Computed values

| Compound | Symmetry | Theory | Result |
|---|---|---|---|
| Sn4O2F2IBr | Cmm2 | SevenNet-l3i5+D3(BJ) (machine-learned potential) | volume of the unit cell (Z = 2) 419.4 Å³; volume per atom 20.97 Å³ |
| P4 Sc3 Y1 | Pm-3m, #221 | PBEsol | volume of the conventional unit cell (8 atoms) 153.0 Å³; volume per atom 19.12 Å³ |
| Na7Fe6O13 | R-3 | r²SCAN+U | conventional cell volume (hexagonal axes) 872.0 Å³; number of atoms in the cell 78; volume per atom 11.18 Å³ |
| Ag2 Cu2 P10 Sn1 | Cm, #8 | HSE06 | volume of the conventional unit cell 572.4 Å³; number of atoms in the cell 30 |
| Cs1 Li1 O3 Th1 | Cmcm, #63 | r²SCAN | unit cell volume (Z = 4) 446.9 Å³ |
| CaMnTc2O6 | R3 | r²SCAN | unit cell volume (hexagonal axes, Z = 3) 342.0 Å³; volume per atom 11.40 Å³ |
| Si1 Te2 | I-42d, #122 | r²SCAN+rVV10 | volume of the unit cell (12 atoms) 398.2 Å³ |
| H1 Pd1 | Fm-3m, #225 | PBEsol | conventional cell volume 67.52 Å³; number of atoms in the cell 8 |
| Cr1 Sn1 | P2_12_12_1, #19 | PBEsol | cell volume 138.2 Å³; number of atoms in the cell 8 |
| La1 Rh5 | P6/mmm, #191 | PET-OMat-S (machine-learned potential) | volume of the unit cell 105.8 Å³; number of atoms in the cell 6 |
| In1 V3 | P6_3/mmc, #194 | HSE06 | unit cell volume (Z = 2) 122.7 Å³ |
| Al1 As1 In1 Sb1 | R3m, #160 | HSE06 | cell volume V (hexagonal axes) 692.3 Å³; number of formula units Z 6 |
| Hf1 N5 Nb2 Ti2 | R3m, #160 | r²SCAN | unit cell volume (hexagonal axes, 30 atoms) 312.8 Å³ |
| HgCd3S4 | Amm2 | WC | volume of the unit cell 394.0 Å³; number of atoms in the cell 16 |
| Pt3 Ta2 | I4/mmm, #139 | HSE06 | unit cell volume (Z = 2) 159.1 Å³ |
| Hf3 O8 Si1 | C2, #5 | r²SCAN | volume of the unit cell 253.7 Å³; number of atoms in the cell 24 |
| zinc-blende InP | F-43m | HSEsol | cell volume V 200.2 Å³; number of formula units Z 4 |
| Na6 S4 Zn1 | P6_3mc, #186 | r²SCAN | unit cell volume (Z = 2) 466.1 Å³ |
| FeZrSbO6 | P42nm | r²SCAN+U | volume of the conventional unit cell 211.0 Å³; number of atoms in the cell 18; volume per atom 11.72 Å³ |
| Gd3TaO7 | Pnma | r²SCAN | unit cell volume 603.2 Å³; number of atoms in the cell 44 |
| Al1 In1 Se2 | R3m, #160 | PET-OMAD-S (machine-learned potential) | unit cell volume (hexagonal axes) 270.3 Å³; number of formula units Z 3; volume per atom 22.52 Å³ |
| Ge2 Rh1 Zr1 | Pbam, #55 | r²SCAN | volume of the conventional unit cell 790.1 Å³; number of formula units Z 12 |
| ordered Zr0.5Ti0.5O2 | P2_1/m, #11 | PBEsol | unit-cell volume 136.3 Å³; number of atoms in the cell 12; volume per atom 11.36 Å³ |
| N1 W1 | P6_3/mmc, #194 | PBE | volume of the unit cell (4 atoms) 40.71 Å³ |
| Mo1 S5 Se1 W2 | Cm, #8 | r²SCAN+D3(BJ) | cell volume 331.3 Å³; number of formula units Z 2 |
| bismuthinite (Bi2S3) | - | r²SCAN+rVV10 | unit cell volume (20 atoms) 501.8 Å³ |
| Ag2 Al1 Cu2 In1 Ti2 | P-4m2, #115 | HSE06 | unit cell volume 126.8 Å³; number of formula units Z 1 |
| fluorite-type BaF2 | - | vdW-DF2 | unit cell volume (Z = 4) 252.8 Å³ |
| Co1 Nb1 Ru2 | P4/mmm, #123 | r²SCAN | unit cell volume (Z = 1) 54.72 Å³ |
| O3 Sr1 Zr1 | R3m, #160 | AM05 | unit-cell volume (hexagonal axes, Z = 3) 213.3 Å³ |
| Al1 C1 Nb1 Ti1 | P-3m1, #164 | r²SCAN | cell volume (8 atoms) 113.8 Å³; volume per atom 14.22 Å³ |
| Cd4 Mg2 S1 Se3 Te2 | C2, #5 | PBEsol | cell volume V (Z = 2) 692.9 Å³ |